Cu$_{10}$O$_{6}$Sr (Aea2) was studied in r2SCAN+U, where its volume of the conventional unit cell equals 1918 Å³ and its number of formula units Z equals 8.